Simulation summary

Compound	Symmetry	System	Method	Remark	Result
Ag2Pt3Zn	P4/mmm	-	r²SCAN	-	volume 15 Å³ per atom
La2SiP	Cmcm, #63	-	r²SCAN+rVV10	-	absorption of a small sphere in water (400 to 700 nm) 13 μm²/μm³; absorption of a small sphere in water (700 to 1350 nm) 6.6 μm²/μm³
Bi2Ge2Te5	R3m	-	r²SCAN and r²SCAN+rVV10	-	highest polar longitudinal frequency 182 cm-1
film of orthorhombic AgCuS (010) on cubic NaCl (100)	-	-	r²SCAN+rVV10 with HSE06 band edges	-	valence offset (film less substrate) 1.87 eV; conduction offset (film less substrate) -3.69 eV
K2B4O5(OH)4·H2O	P-1, #2	-	r²SCAN shifted to the HSE06 gap	-	refractive index at long wavelengths 1.50; electronic permittivity 2.26; refractive index at 589 nm 1.51; birefringence at long wavelengths 0.046; birefringence at 589 nm 0.047; Abbe number 89
TiMnSi2	Pbam, #55	-	r²SCAN	-	bulk modulus 156 GPa
Zr4Au4AlGa3	P-43m, #215	+3% uniaxial strain along [001]	PBEsol	-	median energy of the optical transitions 2.353 eV; energy relative to the unstrained cell 5.763 meV/atom; uniaxial stress, positive in tension 3.052 GPa
ScHf7	Immm, #71	-	r²SCAN	-	states at the Fermi level per eV per atom of its element (Sc 3d) 0.44; states at the Fermi level per eV per atom of its element (Hf 5d) 0.35
SrCa2Zn	P4mm, #99	-	r²SCAN	-	density 2.684 g/cm³; mean distance to the nearest neighbour 3.405 Å; lattice constant a 3.880 Å; lattice constant c 9.584 Å; mean distance from the Zn site to its 8 nearest neighbours 3.279 Å
Li2BaNpF8	C2	-	r²SCAN+U	-	energy above hull 22 meV/atom; density 5.32 g/cm³
HfCuAl2	Cmcm	-	r²SCAN	-	states at Fermi level with spin-orbit coupling 0.65 per eV per atom; cohesive energy with spin-orbit coupling 4.65 eV/atom
Ba5GaBr5	C2/m, #12	-	r²SCAN+rVV10	-	permittivity at 633 nm (ε1) 2.0; permittivity at 633 nm (ε2) 3.7
Ba5SrO6	C2/m	F on O's site, site 8j at 0.24 0.34 0.74, in the growth that favours it most	r²SCAN with HSE06 band edges	further charges may be stable	formation energy with Fermi level in mid gap -1.35 eV
BaSiO3	C2/c, #15	at 600 K	r²SCAN	-	frequency below which heat is carried in 100 nm grains (50%) 49 cm-1; frequency below which heat is carried in 100 nm grains (90%) 192 cm-1
PbCuPuS3	P21/m, #11	-	HSE06	-	calculated least direct gap 1.89 eV
Rb4KH5	R-3m	Ba substituting for Rb (site 2 of 2), 1 in 12	HSE06	-	calculated widest gap near the Fermi level 3.504 eV; calculated gap between filled and empty levels 0.000 eV
La5In2Ga	Pbam	-	r²SCAN	-	elastic constant (C11) 56.4 GPa; elastic constant (C12) 19.6 GPa; elastic constant (C13) 36.9 GPa; elastic constant (C22) 77.7 GPa; elastic constant (C23) 30.7 GPa; elastic constant (C33) 89.6 GPa
Nb7Au	P4/mmm, #123	-	rev-vdW-DF2	without LO-TO splitting	highest zone-center phonon 241 cm⁻¹
Rb3NbSe4	I-43m, #217	-	HSE06	-	calculated band gap 2.6 eV
defect chalcopyrite CdAl2Se4	I-4	electrons	r²SCAN + SOC	-	Seebeck coefficient at 600 K (doping 1e+18 per cm³) -393 μV/K; Seebeck coefficient at 600 K (doping 1e+19 per cm³) -204 μV/K; Seebeck coefficient at 600 K (doping 1e+20 per cm³) -68 μV/K
Cs3RbGd4Se8	R-3m	-	HISS	-	electron effective mass 0.47 electron masses
ZrSn3O8	Immm, #71	-	GW (G0W0@r²SCAN)	-	calculated band gap 3.8 eV
La15Mg4In	P4/mmm	-	r²SCAN	-	states at the Fermi level per eV per atom of its element (La 5d) 1.32; states at the Fermi level per eV per atom of its element (La 4f) 0.11; states at the Fermi level per eV per atom of its element (In 5s) 0.034; states at the Fermi level per eV per atom of its element (In 5p) 0.55
Ce(TeO3)2	P21/c, #14	-	r²SCAN	-	shear modulus 27.0 GPa; Young's modulus 67.9 GPa; Poisson ratio 0.26; density 5.86 g/cm³; hydrostatic bulk modulus 43.8 GPa; universal anisotropy index 0.58
CePa3Se8	R-3m, #166	-	r²SCAN+rVV10	-	states at the Fermi level 0.46 per eV per atom
ZrAuIn	F-43m, #216	point defect H_{i}	DD-RSH-CAM	further charges may be stable	transition level above valence band (+1/-1) 0.44 eV; transition level below conduction band (+1/-1) 0.05 eV
MnVF4	Cmmm, #65	-	r²SCAN+U	-	quadrupole coupling size (V) 2.04 MHz; highest NQR line (V) 0.421 MHz
RbKGeSe2S	C2/m, #12	-	r²SCAN+rVV10	-	calculated band gap 1.8 eV
ZrCoIn5	P4/mmm	-	r²SCAN	-	interband ε2 (3 eV) 18; interband ε2 (5 eV) 11
brannerite-type CdV2O6	C2/m, #12	point defect Vac_{Cd}, in the growth that favours it most	r²SCAN with HSE06 band edges	-	formation energy with Fermi level in mid gap 2.20 eV
marcasite-type RuTe2	Pnnm	Ru vacancy	r²SCAN with HSE06 band edges	further charges may be stable	unpaired electrons (charge 0) 0.00; unpaired electrons (charge -1) 1; unpaired electrons (charge -2) 0.00
ZrTaC	Pmmn	-	r²SCAN	-	permittivity at 633 nm (ε1) 2.8; permittivity at 633 nm (ε2) 23